{"formula": "Co-Au compound Co4Au5", "sg": "I4/mmm", "case": "(001)-layered antiferromagnetic order", "xc": "DFT (r2SCAN)", "net spin moment [Bohr magnetons per atom]": 0.00}
{"formula": "Al2ZrN3 (aluminum zirconium nitride)", "sg": "P3m1", "xc": "DFT (r2SCAN)", "net spin moment [Bohr magnetons per atom]": 0.00}
{"formula": "Zn8Se7S", "sg": "F-43m", "xc": "r2SCAN+rVV10", "net spin moment [Bohr magnetons per atom]": 0.00}
{"formula": "Pd-Ni compound Pd3Ni5", "sg": "P4/mmm", "xc": "WC", "net spin moment [Bohr magnetons per atom]": 0.54}
{"formula": "Y-Rh-Ag compound YRhAg", "sg": "Cmcm", "xc": "DFT (r2SCAN)", "net spin moment [Bohr magnetons per atom]": 0.00}
{"formula": "MoCo3", "sg": "I4/mmm", "xc": "DFT (r2SCAN)", "net spin moment [Bohr magnetons per atom]": 0.57}
{"formula": "V-Mo-Fe compound VMoFe2", "sg": "P4/mmm", "xc": "DFT (r2SCAN)", "net spin moment [Bohr magnetons per atom]": 0.82}
{"formula": "Zr-Fe-Co compound Zr2FeCo6", "sg": "C2/m", "xc": "DFT (r2SCAN)", "net spin moment [Bohr magnetons per atom]": 1.21}
{"formula": "TaMoCo5Ni", "sg": "P4/mmm", "xc": "r2SCAN+rVV10", "net spin moment [Bohr magnetons per atom]": 0.23}
{"formula": "Cr2Ga3Si (chromium gallium silicide)", "sg": "P4/mmm", "xc": "DFT (r2SCAN)", "net spin moment [Bohr magnetons per atom]": 0.00}
{"formula": "Cs3Ba2NpSe6 (cesium barium neptunium selenide)", "sg": "C2/m", "xc": "r2SCAN+rVV10", "net spin moment [Bohr magnetons per atom]": 0.00}
{"formula": "SrYGaTe4 (strontium yttrium gallium telluride)", "sg": "Pnma", "xc": "DFT (r2SCAN)", "net spin moment [Bohr magnetons per atom]": 0.00}
{"formula": "CeP5O14", "sg": "Pmna", "xc": "r2SCAN+U", "net spin moment [Bohr magnetons per atom]": 0.05}
{"formula": "Fe-Ni compound Fe3Ni13", "sg": "P4/mmm", "xc": "DFT (r2SCAN)", "net spin moment [Bohr magnetons per atom]": 1.16}
{"formula": "PdH (palladium hydride)", "sg": "Fm-3m", "xc": "r2SCAN+rVV10", "net spin moment [Bohr magnetons per atom]": 0.00}
{"formula": "Ta-Al compound TaAl2", "sg": "I41/amd", "xc": "DFT (r2SCAN)", "net spin moment [Bohr magnetons per atom]": 0.00}